Calculated properties

According to DFT-PBEsol, V3CuN (Pm-3m) (on the lattice of Co3CuN) has a Poisson's ratio (Hill average) of 0.338, a longitudinal speed of sound in a polycrystal of 8.935 km/s, a transverse speed of sound in a polycrystal of 4.418 km/s and an elastic Debye temperature of 686.2 K. According to DFT-PBEsol, Sc3BiN (Pm-3m) has a Poisson's ratio (Hill average) of 0.290, a longitudinal speed of sound in a polycrystal of 5.153 km/s, a transverse speed of sound in a polycrystal of 2.801 km/s and an elastic Debye temperature of 357.6 K. According to DFT-PBEsol, HgF2 (Fm-3m) has a Poisson's ratio (Hill average) of 0.435, a longitudinal speed of sound in a polycrystal of 3.592 km/s, a transverse speed of sound in a polycrystal of 1.217 km/s and an elastic Debye temperature of 170.1 K. At the DFT-r2SCAN level, double perovskite Ba2CdWO6 (Fm-3m) shows a Poisson's ratio (Hill average) of 0.303, a longitudinal speed of sound in a polycrystal of 5.361 km/s, a transverse speed of sound in a polycrystal of 2.850 km/s and an elastic Debye temperature of 386.9 K. According to DFT-PBEsol, NbIrPb (F-43m) has a Poisson's ratio (Hill average) of 0.349, a longitudinal speed of sound in a polycrystal of 4.348 km/s, a transverse speed of sound in a polycrystal of 2.091 km/s and an elastic Debye temperature of 256.5 K.